{"compound": "Tl2SiSe3", "space_group": "P-1", "method": "HSE06 + SOC", "undoped conductivity over relaxation time (best conducting, 900 K) [×10¹⁸ per Ω m s]": 8.9e-05, "undoped conductivity over relaxation time (second, 900 K) [×10¹⁸ per Ω m s]": 7e-05, "undoped conductivity over relaxation time (third, 900 K) [×10¹⁸ per Ω m s]": 4.3e-05}